RhCo₄Ta₃ (Cmmm) by DFT-r2SCAN (remark: doubtful: the cell and its end members may not have kept one structure) -> mixing enthalpy with respect to Cmmm Ta₃Rh₅ and Cmmm Ta₃Co₅ 8.701 meV atom⁻¹